Formula & Symmetry & Theory & Average DOS within approximately ±0.2 eV of the Fermi level [states/eV per atom] \\
\hline
ordered Ge0.75Sn0.25Te & I-42m, tetragonal & DFT-PBEsol & 0.454 \\